V2Si3O9 (P321) was studied in r2SCAN+U, where its magnetic moment equals 0.00 μB/formula unit.

HfCo3 (Cmcm) was studied in r2SCAN meta-GGA (remark: the magnetic order is undecided), where its magnetic moment equals 3.2 μB/formula unit.

Within DFT (PBEsol), Co3SiGe2 (P-3m1) (remark: another spin order may be lower) is found to have a magnetic moment of 1.87 μB/formula unit.

Sr3TeSe2 (P-3m1) was studied in r2SCAN+rVV10, where its magnetic moment equals 0.00 μB/formula unit.